| compound | space group | case | functional | remark | result |
|---|---|---|---|---|---|
| Ta2V2AuC3 | P63/mmc | - | r2SCAN meta-GGA | - | absolute value of eQV_zz/h at the vanadium nucleus 1.57 MHz; highest V NQR frequency 0.335 MHz |
| V-Mo compound V5Mo | P-3m1 | (0001) biaxial strain, ε = -1.2% | r2SCAN+D3(BJ)-ATM | - | calculated band gap 0.00 eV |
| cesium bismuth magnesium iodide (CsBiMgI6) | P312 | - | r2SCAN+rVV10 | - | average Bader charge of Cs 0.84 e; average Bader charge of Bi 1.22 e; average Bader charge of Mg 1.68 e; average Bader charge of I -0.62 e |
| BaI2(100) (Pnma)/MoO3(100) (Pnma) | - | - | r2SCAN+rVV10 | - | work of separation per unit area 0.173 J m⁻²; shortest distance across the interface 3.06 Å; potential step due to the interface dipole 0.104 eV |
| selenium disulfide | P1 | - | r2SCAN+rVV10 and r2SCAN | - | αe 0.215; electron polaron binding energy 3.6 meV; electron effective mass including polaronic renormalisation 0.70 m_0; average LO phonon energy 17 meV |
| potassium strontium tantalum oxide (K3Sr2TaO6) | C2/m | - | r2SCAN meta-GGA | - | ⟨V_Bader⟩(K) 19.1 Å3; ⟨V_Bader⟩(Sr) 16.9 Å3; ⟨V_Bader⟩(Ta) 9.4 Å3; ⟨V_Bader⟩(O) 16.0 Å3 |
| Np(PO4)F | P21/c | - | r2SCAN and HSE06 | - | centre of the most intense infrared absorption band 1039 cm⁻¹; intensity of the strongest IR band 1648 km/mol; sum of infrared (IR) band intensities 7477 km/mol; highest polar LO phonon frequency 1195 cm⁻¹ |
| amorphous Ni61Ta29Si10 | - | - | r2SCAN meta-GGA | a learned potential made the glass | harmonic specific heat at 500 K 0.266 J/g·K; harmonic specific heat at 600 K 0.268 J/g·K |
| NiS2O8 | R3 | - | r2SCAN+U | - | m*_DOS (electrons) 3.9 m_0; effective density of states in the conduction band at room temperature 2e+20 per cm³; ΔE to next CB (same spin) 0.13 eV; energy of the opposite-spin conduction band minimum above the CBM 4.07 eV; mh* 27 m_0; density-of-states mass md* for holes 13 m_0 |
| Cu2B2SeS3(11-1) | C2 | terminated by S over CuB and, on the other side, terminated by S over B | r2SCAN meta-GGA | - | γ_avg 0.31 J m⁻²; unoccupied surface-state position below the conduction band edge 0.43 eV; mean direction-averaged surface stress (tensile positive) 1.4 N/m |
| β-gallium oxide | - | complex of a Ga interstitial and a Mg substitutional on Ga | HSE06 hybrid DFT | - | transition level (+2/0) above Ev 4.16 eV; transition level (+2/0) below Ec 0.02 eV |
| Pnma Ni2Ge(001) on Pm-3m TaIr3(100) | - | - | r2SCAN+rVV10 | - | work of separation per unit area 4.80 J m⁻²; shortest distance across the interface 2.32 Å; ΔΦ (Ni2Ge relative to TaIr3) -0.26 eV |
| HfTl2Br4F2 | C2/m | - | r2SCAN+rVV10 | - | energy offset between the first and second valence bands 0.11 eV |
| Mn-Pd-Cu compound MnPd8Cu2 | C2/m | - | r2SCAN meta-GGA | - | bulk elastic modulus 172 GPa |
| protactinium plutonium oxide (Pa3PuO8) | Pm-3m | - | r2SCAN meta-GGA | - | electronic density of states N(EF) with SO coupling 0.59 per eV per atom |
| Cu2CdSiS4 | Pmn2_1 | with the lattice vectors of MnCu2SiS4 | HSE06 hybrid DFT | - | lowest optical-branch frequency at the BZ center (negative for an imaginary mode) 51.63 cm⁻¹ |
| Ba-Sn compound Ba3Sn2 | P4_32_12 | (001) face, terminated by Ba over Sn | r2SCAN meta-GGA | - | filled surface-state level above Ev 0.14 eV; unoccupied surface-state position below the conduction band edge 0.26 eV; isotropic part of the surface stress tensor (positive for tension) 0.2 N/m |
| thallium indium chromium selenide (Tl3InCr2Se6) | C2/m | - | r2SCAN+rVV10 | - | electronic density of states N(EF) with SO coupling 0.06 per eV per atom |
| C11H8N2 | Cc | - | r2SCAN+rVV10 shifted to the HSE06 gap | - | E_onset (direct absorption, α = 1/μm) 3.66 eV; calculated energy difference ΔE (absorption onset minus band gap) 0.22 eV; E_onset (direct absorption, α = 10/μm) 3.70 eV; optical absorption coefficient for vertical transitions at a wavelength of 589 nm 0.00 per μm; limiting efficiency of a 0.5-micrometre-thick solar cell based on the direct absorption spectrum 0.6 % |
| AgCaGe2O6 | C2/c | - | r2SCAN meta-GGA | - | rigidity modulus 32.0 GPa; Young's modulus 82.9 GPa; Poisson ratio 0.30; mass density 4.72 g/cm^3; bulk modulus (K) 58.3 GPa; AU 1.9 |
| Cr4CH3 | R-3m | - | r2SCAN meta-GGA | - | mass density 5.88 g/cm^3; decomposition energy ΔEd (compound minus competing phases) 139 meV atom⁻¹; E_coh 3.55 eV/atom; electronic DOS g(EF) 0.38 per eV per atom |
| orthorhombic perovskite strontium hafnate | Pnma | Ce substitutional on Sr | r2SCAN with HSE06 band edges | further charges may be stable | zero-phonon line (ZPL) for electron capture at q = +2 3.52 eV; relaxation energy for electron capture in charge state +2 0.86 eV; mean phonon energy Eph for capture of an electron by the +2 charge state 58 meV; lower limit on the Huang–Rhys factor for electron capture by a center of charge +2 14.8; classical electron capture barrier ΔEb (initial charge +2) 2.05 eV; luminescence band maximum for radiative capture of an electron by the defect with charge +2 2.66 eV |
| RbKNa2Bi2Si2O13C2 | P1 | - | r2SCAN+rVV10 | - | vertical energy gap from the conduction band edge to the next band up 0.45 eV; minimum splitting between the top two valence bands near the VBM 0.01 eV; mh* along the lightest direction 4.25 m_0; magnitude of the exchange splitting of the valence band edge 0.00 eV; separation ΔE between the top valence band and the next lower band at the hole band edge 0.29 eV |
| Ni5CuSb2 | I4/mmm | - | r2SCAN meta-GGA | - | occupation n_3d per Ni atom 8.9; mean energy of the filled nickel 3d states measured from the Fermi level -2.00 eV; occupation n_3d per Cu atom 9.7; mean energy of the filled copper 3d states measured from the Fermi level -3.51 eV; occupation n_5s per Sb atom 1.6; mean energy of the filled antimony 5s states measured from the Fermi level -10.98 eV |